DFT results

* Na2Cu2(P2O7)F2 (C2/c): r2SCAN+U largest spin moment within a sphere 0.76 μB, best other order less best altermagnet -0.4 meV per magnetic atom
* ScGe (Cmcm): r2SCAN resistivity at 300 K 22.0 μΩ cm
* Fe8Al (R-3): r2SCAN density 7.36 g/cm³, energy above competing phases 1 meV/atom, cohesive energy 4.64 eV/atom, states at Fermi level 0.50 per eV per atom
* Cu4Pt4Au (Imm2): PET-OMAD-S (machine-learned potential) transverse speed of sound in a polycrystal 1.786 km/s, elastic Debye temperature 250.6 K